First-principles data

monoclinic AgSr8N2 (No. 12); r2SCAN+rVV10; ΔEf -0.30 eV per atom
tetragonal Al2GeTe (No. 122); DFT-r2SCAN; ΔEf -0.27 eV per atom
orthorhombic TaBi2YO7 (No. 74); r2SCANh; ΔEf -2.44 eV per atom
hexagonal AgCs5P2 (No. 194); r2SCAN+rVV10; ΔEf -0.40 eV per atom
orthorhombic MgSiSbP (No. 24); DFT-r2SCAN; ΔEf -0.27 eV per atom
NiPtO4 (P-3m1), 1 + 1 superlattice; DFT-HSE06 (remark: doubtful: it includes the strain energy of another functional's geometry); ΔEf -0.46 eV per atom
orthorhombic SnZr2Y (No. 63); DFT-r2SCAN; ΔEf -0.54 eV per atom
orthorhombic In4Se3 (No. 58); r2SCAN+rVV10; ΔEf -0.55 eV per atom
tetragonal Cs2TeBr4I2 (No. 139); DFT-PBEsol; ΔEf -1.18 eV per atom
hexagonal Sn2Rh3Y (No. 183); DFT-PBEsol; ΔEf -0.69 eV per atom
monoclinic NiW2TiSi4 (No. 6); OFR2 (remark: doubtful: it includes the strain energy of another functional's geometry); ΔEf -0.19 eV per atom
tetragonal K4SiSe4 (No. 137); r2SCAN+rVV10; ΔEf -1.25 eV per atom
monoclinic In2BiO3F3 (No. 14); r2SCAN+rVV10; ΔEf -2.22 eV per atom
cubic LiF (No. 225); vdW-DF-cx; ΔEf -3.01 eV per atom; vs lab value: formation enthalpy -616 kJ/mol (298.15 K)
orthorhombic CuYBaS3 (No. 63); r2SCANh; ΔEf -2.04 eV per atom
orthorhombic CdMgPbO4 (No. 74); DFT-r2SCAN; ΔEf -1.65 eV per atom
ScCl3 (R-3); DFT-HSE06; ΔEf -2.32 eV per atom; vs lab value: formation enthalpy -221 kcal/mol (298 K, critical evaluation of experiments)
SiAsTe3 (R-3); r2SCAN+rVV10; ΔEf -0.05 eV per atom
trigonal Cd3BeSn2Se6 (No. 156); DFT-HSE06; ΔEf -0.48 eV per atom
triclinic Yb2CdO6S (No. 2); DFT-r2SCAN; ΔEf -2.25 eV per atom
monoclinic NbCs2F6 (No. 12); DFT-r2SCAN; ΔEf -3.28 eV per atom
tetragonal PtLaAs (No. 109); r2SCAN+rVV10; ΔEf -1.44 eV per atom
Pt3Pd2In (Fddd); DFT-r2SCAN; ΔEf -0.34 eV per atom
orthorhombic AuCu3Ge (No. 63); DFT-r2SCAN; ΔEf 0.06 eV per atom